First-principles data

| compound | space group | functional | overall nucleus-to-nucleus thickness of the 2D sheet [angstrom] | single-layer strain on separation from the parent crystal [%] | d<sub>interlayer</sub> (bulk) [angstrom] | closest interlayer contact distance [angstrom] |
|---|---|---|---|---|---|---|
| Sn<sub>2</sub>Se<sub>3</sub>S | Pmn2<sub>1</sub> | r2SCAN+rVV10 | 3.18 | -0.2 | 6.20 | 3.73 |
| HgI<sub>2</sub> | P4<sub>2</sub>/nmc | r2SCAN+rVV10 | 3.59 | -1.2 | 6.23 | 4.12 |
| RhMgSrBa | R3m | r2SCAN+rVV10 | 4.14 | 0.6 | 8.19 | 4.74 |